* BeB2S4 (space group I-4), temperature: 300: HSE06 lattice thermal conductivity along c at 300 K by the Boltzmann equation in HSE06 77.92 W/(m K)
* CdGa4Sb4S (space group #160), temperature: 300: HSE06 lattice thermal conductivity along c at 300 K by the Boltzmann equation in HSE06 9.04 W/(m K)
* bismuth titanate (space group #220), temperature: 300: HSE06 lattice thermal conductivity along c at 300 K by the Boltzmann equation in HSE06 1.56 W/(m K)
* Lu7BiMo4O24 (space group #3), temperature: 300: HSE06 lattice thermal conductivity along c at 300 K by the Boltzmann equation in HSE06 1.41 W/(m K)
* Mg3BeS4 (space group #121), temperature: 300: HSE06 lattice thermal conductivity along c at 300 K by the Boltzmann equation in HSE06 21.88 W/(m K)
* ZnBeSe2 (space group #115), temperature: 300: HSE06 lattice thermal conductivity along c at 300 K by the Boltzmann equation in HSE06 18.65 W/(m K)
* h-magnesia, temperature: 300, grain: 20: HSE06 lattice thermal conductivity along c at 300 K by the Boltzmann equation in HSE06 121.80 W/(m K); vs experiment: MgO (Fm-3m): thermal conductivity = 40 W/(m K) (ceramic, 293 K, dense)
* Sr2ZrO4 (space group #138), temperature: 300: HSE06 lattice thermal conductivity along c at 300 K by the Boltzmann equation in HSE06 1.15 W/(m K)
* Rh2TeO6 (space group #58), temperature: 300: HSE06 lattice thermal conductivity along c at 300 K by the Boltzmann equation in HSE06 41.72 W/(m K)
* CdAsP (space group #33), temperature: 300: HSE06 lattice thermal conductivity along c at 300 K by the Boltzmann equation in HSE06 7.62 W/(m K)